DFT results

Crystal; Space group; Functional; Result; experimental value
rock-salt SrS; Fm-3m; r²SCAN+rVV10; "highest phonon frequency 293 cm-1; highest longitudinal phonon frequency at gamma 293 cm-1; mean phonon frequency 163 cm-1; Debye temperature of the mean phonon frequency 313 K; widest phonon gap 9 cm-1; zero point energy 30.4 meV/atom"; zone-centre LO phonon 282 cm⁻¹
AgB2O4; I-42d, No. 122; r²SCAN and HSE06; static dielectric constant 7.3; -